C14H4N4F6 (P-1, no. 2) / r2SCAN+rVV10 / distance to the next valence band: 0.41 eV
BaAgInP2 (C2/m, no. 12) / r2SCAN+rVV10 / distance to the next valence band: 0.48 eV
ordered Mg0.5Hg0.5Te (P3m1, no. 156) / r2SCAN+rVV10 / distance to the next valence band: 0.00 eV
ZrO2 (C2/m, no. 12) / r²SCAN / distance to the next valence band: 0.01 eV